First-principles data

Formula; Method; Interface energy [J/m²]
GaP (100)–Ni3Si interface; r²SCAN; 1.14
GaAs (110)–Pt7Cu interface; r²SCAN; -0.04
AlGaN2 (000-1)–Rh interface; r²SCAN; 0.93
β-Ga2O3 (001)–VB2 interface; r²SCAN; 2.16
β-Ga2O3 (001)–VPt3 interface; r²SCAN; 1.61
Si (100)–V2AlC interface; r²SCAN; 0.84
Nb3Au2 on diamond(001); r²SCAN; 3.74
β-Ga2O3 (100)–Tm interface; r²SCAN; -7.24
PdSi on Si(111); r²SCAN; 1.00
AlGaN2 (000-1)–IrSn2 interface; r²SCAN; 2.28
AlGaN2 (10-10)–NbPt2 interface; r²SCAN; 2.01
AlN (000-1)–YGa interface; r²SCAN; 1.73
CdZnTe2 (001)–CaSi interface; r²SCAN; -1.35
InAs (100)–CoSi2 interface; r²SCAN; 1.61
NiAl on AlN(10-10); r²SCAN; 2.14
Ge (100)–LaPd5 interface; r²SCAN; -0.53